{"formula": "orthorhombic HgZnSeTe", "sg": "No. 25", "xc": "rev-vdW-DF2", "conventional cell volume [Å³]": 119.1, "number of formula units Z": 1, "volume per atom [Å³]": 29.78}
{"formula": "cubic MgPtSi", "sg": "No. 216", "xc": "hybrid DFT (HSE06)", "conventional cell volume (12 atoms) [Å³]": 208.4, "volume per atom [Å³]": 17.36}
{"formula": "cubic cesium germanium iodide", "sg": "No. 221", "xc": "DFT (r2SCAN)", "conventional cell volume [Å³]": 208.3, "number of atoms in the cell": 5, "volume per atom [Å³]": 41.66}
{"formula": "Hg2SSe", "sg": "P3m1", "xc": "DFT (PBE)", "conventional cell volume [Å³]": 115.6, "number of formula units Z": 1}
{"formula": "cubic Ni (nickel)", "sg": "No. 223", "xc": "DFT (LDA)", "conventional cell volume [Å³]": 82.20, "number of atoms in the cell": 8}
{"formula": "In2SbP", "sg": "P-4m2", "xc": "DFT (PBEsol)", "conventional cell volume [Å³]": 119.2, "number of formula units Z": 1}
{"formula": "orthorhombic AgNi", "sg": "No. 65", "xc": "EAM (force field)", "conventional cell volume [Å³]": 231.8, "number of formula units Z": 8}
{"formula": "Cu[B(OH)4]Cl", "sg": "P4/n", "xc": "r2SCAN+U", "conventional cell volume (Z = 2) [Å³]": 212.7, "volume per atom [Å³]": 9.670}